Simulation summary

tetragonal RbKCdO2 (No. 107) by DFT-HSE06 → unit-cell volume 236.0 Å³, number of formula units Z 2
orthorhombic KAg2TaSe4 (No. 40) by r2SCAN+rVV10 → volume of the conventional unit cell (Z = 4) 932.8 Å³, volume per atom 29.15 Å³
bridgmanite (MgSiO3) by DFT-PBE → unit cell volume 167.8 Å³, number of atoms in the cell 20
tetragonal KLaNb2O6 (No. 123) by MACE-MPA-0 (machine-learned potential) → unit cell volume (10 atoms) 134.9 Å³, volume per atom 13.49 Å³